Bi (01-12) (R-3m) with a Nb3Al2C (110) (P4132) overlayer by r2SCAN+rVV10 => work of separation per unit area 1.76 J/m², shortest interatomic distance across the interface 2.74 Å, contact potential difference (CPD) -0.104 eV
Fm-3m CaO(100) on I41/a CaWO4(001) by r2SCAN+rVV10 => work of separation per unit area 0.516 J/m², shortest interatomic distance across the interface 2.33 Å, interface dipole potential -1.39 eV
BeAl2O4 (101) (Pnma) with a Pd7Se2 (10-1) (P21/c) overlayer by r2SCAN+rVV10 (remark: this method failed a lab check: work of separation) => work of separation per unit area 1.28 J/m²
film of Bi (0001) on ζ-Fe2N-structured Mo2C (111) by r2SCAN+rVV10 => interface separation energy 1.92 J/m², adhesion energy Wad (capped at twice the metal's surface energy) 0.622 J/m², Young–Dupré contact angle 0 deg, interlayer distance at the interface 1.42 Å
Pnma YF3(010) on Fm-3m Mg2Ge(110) by r2SCAN+rVV10 => work of separation per unit area 0.88 J/m², shortest interatomic distance across the interface 1.99 Å, interface dipole potential -0.74 eV
Fm-3m RbBr(100) on P63/mmc InSe(0001) by r2SCAN+rVV10 => work of separation per unit area 0.20 J/m², shortest interatomic distance across the interface 3.73 Å, interface dipole potential -0.22 eV
LuNbO4 (110) (C2/c) with a Ba2ZnAs2 (010) (Ibam) overlayer by r2SCAN+rVV10 => work of separation per unit area 1.09 J/m², shortest interatomic distance across the interface 2.55 Å, interface dipole potential -0.02 eV
ZnO2H2 (001) (P212121) with an Ag4SiO4 (110) (P42/n) overlayer by r2SCAN+rVV10 => work of separation per unit area 1.06 J/m², shortest interatomic distance across the interface 2.00 Å, interface dipole potential -1.10 eV